Simulation summary

| compound | functional | barrier layer strain (absolute value) [%] |
|---|---|---|
| SiGe on SiGe at +2.2% strain, with Ga–Sb pairs | GGA-PBEsol | 2.20 |